A15 SnNb3 in Pm-3n, cubic was studied in r2SCAN, where its smallest niobium–niobium separation d_min equals 2.65 Å and its nearest-neighbour Nb–Sn distance equals 2.97 Å.